We ran PET-OMAD-S (machine-learned potential) on orthorhombic In2B2N3Sb (Amm2) (remark: doubtful: it relaxed to a cell whose proportions differ from the given one's by over 8%) and found that its volume of the unit cell is 386.0 Å³ and its number of atoms in the cell is 16.
We ran SevenNet-0 (machine-learned potential) on tetragonal Y2IrSi2 (P4/mbm) and found that its volume of the unit cell is 193.3 Å³ and its number of formula units Z is 2.
When cubic Ni2AlSi (Fm-3m) is calculated with r2SCAN+rVV10, the volume of the unit cell is 177.5 Å³ and the number of formula units Z is 4.
We ran r2SCAN+rVV10 on rhombohedral LaBN2 (R-3c) and found that its volume of the unit cell (hexagonal axes) is 929.5 Å³ and its number of atoms in the cell is 72.